* RuCoIrSi6 in I4mm: PET-OMat-S (machine-learned potential) unit-cell volume 262.5 Å³, number of formula units Z 2
* SiGe in Cm: PET-OMAD-S (machine-learned potential) unit-cell volume 254.9 Å³, number of formula units Z 6